We ran r2SCAN on the Co-Sn compound Co3Sn2 (space group R-3m, No. 166) and found that its shear modulus is 60.6 GPa, its Young modulus is 154 GPa, its Poisson ratio is 0.27, its mass density is 8.73 g/cm^3, its B is 111 GPa and its A^U is 0.31.
When barium platinum antimonide (Ba3PtSb2) (space group Pnma, No. 62) is calculated with r2SCAN, the shear modulus is 18 GPa and the Young modulus is 46 GPa.
When the Nb-Tc compound Nb3Tc2 (space group I4/mmm, No. 139) is calculated with r2SCAN+rVV10, the shear modulus is 109 GPa and the Young modulus is 284 GPa.
When LiBa3RuMoO9 (space group P-3m1, No. 164) is calculated with r2SCAN+U+rVV10, the shear modulus is 46 GPa and the Young modulus is 119 GPa.